- BrOYb (space group P4/nmm): r2SCAN+rVV10 M_tot (monolayer) 1 μB per formula unit, geometric thickness of one layer (without vdW radii) 5.56 Å, strain ε of the layer when freed from the bulk -0.3 %, repeat distance per layer in the bulk 8.32 Å, shortest interatomic distance between layers 3.86 Å